Q: What does r²SCAN give for BaCaGa4O8 in Imm2?
A: The spontaneous polarisation is 87.1 μC/cm², the switching energy barrier ΔE (upper limit) is 97.2 meV per atom, the upper limit on the depth of the polar energy well is 97.2 meV per atom, the upper bound on the ideal switching field is 34.6 MV/cm and the energy of the nonpolar reference structure relative to the polar phase is 97.2 meV per atom.

Task: estimate the r²SCAN result for orthorhombic Mg2GaTaN4 in Pmn2_1.
Answer: spontaneous polarisation 115 μC/cm², switching energy barrier ΔE (upper limit) 53.4 meV per atom, upper limit on the depth of the polar energy well 53.4 meV per atom, upper bound on the ideal switching field 18.2 MV/cm and energy of the nonpolar reference structure relative to the polar phase 53.4 meV per atom

Q: What does r²SCAN give for tetragonal Pb2ZrTiO6 in P4mm?
A: The spontaneous polarisation is 91.7 μC/cm², the switching energy barrier ΔE (upper limit) is 49.5 meV per atom, the upper limit on the depth of the polar energy well is 49.5 meV per atom, the upper bound on the ideal switching field is 9.7 MV/cm and the energy of the nonpolar reference structure relative to the polar phase is 49.5 meV per atom.
In experiments on PbZr0.5Ti0.5O3 (alloy), the spontaneous polarisation is 35.7 μC/cm² (MOD film on platinum, annealed at 700 C).

Task: estimate the r²SCAN result for rhombohedral Ca2BiHfO6 in R3.
Answer: spontaneous polarisation 55.6 μC/cm², switching energy barrier ΔE (upper limit) 33.4 meV per atom, upper limit on the depth of the polar energy well 26.8 meV per atom, upper bound on the ideal switching field 20.1 MV/cm and energy of the nonpolar reference structure relative to the polar phase 26.8 meV per atom